DFT results

According to r2SCAN meta-GGA, VTiCN [P4/mmm, #123] has a magnetic moment of 0.00 μB per formula unit.
According to r2SCAN+rVV10, Cr2SiBi [P-1] has a magnetic moment of 0.03 μB per formula unit.
At the HSE06 hybrid DFT level, Zn4MgO5 [Cmc2_1, #36] shows a magnetic moment of 0.00 μB per formula unit.
At the r2SCAN+rVV10 level, BiSbOS2 [P21/m] shows a magnetic moment of 0.00 μB per formula unit.